DFT results

Within DFT-r2SCAN, VSn2S3Se3 (space group R3) (remark: doubtful: it includes the strain energy of another functional's geometry) is found to have an energy of formation of -0.54 eV per atom.
Within DFT-PBEsol, Pd2CuSn4 (space group R-3m) is found to have an energy of formation of -0.35 eV per atom.
Within DFT-r2SCAN, La2PdSn (space group Amm2) is found to have an energy of formation of -0.84 eV per atom.
Sc3Te4 (space group I-43d) was studied in vdW-DF2 (remark: doubtful: it includes the strain energy of another functional's geometry), where its energy of formation equals -0.84 eV per atom.
Within DFT-r2SCAN, Co4CuPt3Ni6 (space group P1) is found to have an energy of formation of -0.05 eV per atom.
U3Si2B2 (space group I4/mmm) was studied in DFT-r2SCAN (remark: doubtful: it includes the strain energy of another functional's geometry), where its energy of formation equals -0.09 eV per atom.
Within r2SCAN+rVV10, C9H10 (space group P2_1/c) is found to have an energy of formation of -0.03 eV per atom.
Within DFT-r2SCAN, Ca3Ga3N5 (space group P-1) is found to have an energy of formation of -0.84 eV per atom.